Simulation summary

DFT (PBE) gives CrMoN2 (P-3m1) (remark: doubtful) a unit cell volume of 36.48 Å³, a number of formula units Z of 1 and a volume per atom of 9.120 Å³.
DFT-LDA predicts that Fe2Ni3Al3 (Amm2) (remark: doubtful) has a unit cell volume of 176.8 Å³, a number of atoms in the cell of 16 and a volume per atom of 11.05 Å³.
DFT (r2SCAN) predicts that chromium ditelluride (R-3m) has a cell volume (hexagonal axes, Z = 3) of 247.8 Å³.
DFT (PBEsol) predicts that Co2ZrSi2 (I4/mmm) has a cell volume of 131.5 Å³, a number of formula units Z of 2 and a volume per atom of 13.15 Å³.
SevenNet-0+D3(BJ) (machine-learned potential) predicts that In4Se3S (P3m1) has a cell volume V of 231.4 Å³, a number of atoms in the cell of 8 and a volume per atom of 28.92 Å³.
r2SCAN+rVV10 gives Ga2GeI2 (P3m1) a volume of the unit cell of 155.2 Å³ and a number of atoms in the cell of 5.
DFT (PBEsol) gives La4Pd3PtP2As2O4 (Fmm2) a unit cell volume (64 atoms) of 1134 Å³ and a volume per atom of 17.72 Å³.
DFT (r2SCAN) predicts that lanthanum orthoantimonate (P2_1/c) has a unit-cell volume (24 atoms) of 355.9 Å³.
r2SCAN+rVV10 predicts that Sc5Te6Se2 (C2/m) has a unit cell volume (Z = 6) of 2229 Å³.
RPBE gives hcp gold a unit cell volume of 36.99 Å³ and a number of atoms in the cell of 2.
r2SCAN+rVV10 predicts that Li3In3Sn5 (P-42m) has a volume of the unit cell of 296.7 Å³ and a number of atoms in the cell of 11.
DFT (r2SCAN) gives Ra3Y(BO3)3 (R-3) a cell volume V (hexagonal axes, 96 atoms) of 1467 Å³.